Simulation summary

DFT (r2SCAN) run on tetragonal double perovskite barium yttrium tantalate finished: magnetic moment = 0.00 μB per formula unit
HSE12s run on Mg2Er in Fd-3m (remark: another spin order may be lower) finished: magnetic moment = 3.40 μB per formula unit
DFT-PBEsol run on NbRuO₄ in P2₁/c finished: magnetic moment = 0.28 μB per formula unit
HISS run on ZnFeMn₂ in P4/mmm (remark: doubtful: it relaxed to a cell whose proportions differ from the given one's by over 8%) finished: magnetic moment = 10.89 μB per formula unit
r²SCAN+SOC run on AlGd₃O in P4̄m2 finished: magnetic moment = 0.00 μB per formula unit
hybrid DFT (HSE06) run on U₂N₂ICl in P4mm finished: magnetic moment = 4.00 μB per formula unit
DFT (r2SCAN) run on Be₂₂Hf₆Li in Fm3̄m finished: magnetic moment = 0.00 μB per formula unit
r²SCAN+rVV10 run on CaMgSi in Pnma finished: magnetic moment = 0.00 μB per formula unit
PBE+U run on Sr4Fe6TeO16 in Fmm2 finished: magnetic moment = 0.00 μB per formula unit
r²SCAN+rVV10 run on Y₅BTe₄ in I4/m finished: magnetic moment = 0.00 μB per formula unit
DFT (r2SCAN) run on Sn₃CuRu₂Nb₃ in Imm2 finished: magnetic moment = 0.00 μB per formula unit
DFT-PBEsol run on L12 Zn₃Nb finished: magnetic moment = 0.00 μB per formula unit
r²SCAN+rVV10 run on Cr₃RbCs₂Se₆ in Cm (remark: another spin order may be lower) finished: magnetic moment = 9.0 μB per formula unit
r²SCAN+rVV10 run on ZrIBr in P2₁/m finished: magnetic moment = 0.00 μB per formula unit
r²SCAN+rVV10 run on BaK₄I₆ in R3̄c finished: magnetic moment = 0.00 μB per formula unit
r²SCAN+rVV10 run on diarsenic trisulfide (As₂S₃) in Pmn2₁ finished: magnetic moment = 0.00 μB per formula unit
hybrid DFT (HSE06) run on CoIrBi₂O₆ in P4mm (remark: another spin order may be lower) finished: magnetic moment = 0.67 μB per formula unit
DFT (r2SCAN) run on Ga2GeSe in P-4m2 finished: magnetic moment = 0.00 μB per formula unit
DFT (r2SCAN) run on Y₂C₂I in C2/c finished: magnetic moment = 0.00 μB per formula unit
DFT-PBE run on TiK₂S₃ in Cmc2₁ finished: magnetic moment = 0.00 μB per formula unit
TPSS run on Pb₂Hg₂Mn in Fmmm (remark: another spin order may be lower) finished: magnetic moment = 2.78 μB per formula unit
DFT (r2SCAN) run on KPtSn in Pnma finished: magnetic moment = 0.00 μB per formula unit
PBE+D3(BJ) run on GeCrTe₃ in R3̄ finished: magnetic moment = 3.00 μB per formula unit
DFT (r2SCAN) run on D03 triiron aluminide finished: magnetic moment = 7.48 μB per formula unit
DFT (r2SCAN) run on pyrochlore Nb₂Hg₂O₇ finished: magnetic moment = 0.00 μB per formula unit
DFT (r2SCAN) run on Li2MoO4 in I-4 finished: magnetic moment = 0.00 μB per formula unit
DFT (r2SCAN) run on Al₂Ir₃Ti₃ in R3m finished: magnetic moment = 0.00 μB per formula unit
DFT-PBEsol run on MnCo2Zn in Fm-3m (remark: other calculations of this phase find no net moment) finished: magnetic moment = 3.25 μB per formula unit
r²SCAN+rVV10 run on PtCuAsS₂ in Cmc2₁ finished: magnetic moment = 0.00 μB per formula unit
r²SCAN+rVV10 run on Ir₂SbP₃ in P2₁ finished: magnetic moment = 0.00 μB per formula unit
AM05 run on MnFeBi in P-62m (remark: another spin order may be lower) finished: magnetic moment = 5.97 μB per formula unit
DFT (r2SCAN) run on Sr2Ru2O7 in Cmc21 finished: magnetic moment = 0.00 μB per formula unit